We ran HSE06 hybrid DFT on a sulfur-on-aluminum antisite in monoclinic AlGeS3Tl [P21/m] and found that its transition level above valence band (0/-1) is 0.01 eV and its transition level below conduction band (0/-1) is 1.10 eV. We ran r2SCAN meta-GGA on orthorhombic C2SiTa4 [Cmcm] and found that its absorption of a small sphere in water (400 to 700 nm) is 13 μm²/μm³ and its absorption of a small sphere in water (700 to 1350 nm) is 4.2 μm²/μm³.